Simulation summary

ordered Mg0.5Zn0.5SiAs2 [No. 82] by HSE06+SOC → intrinsic Seebeck coefficient at 900 K -280 μV K⁻¹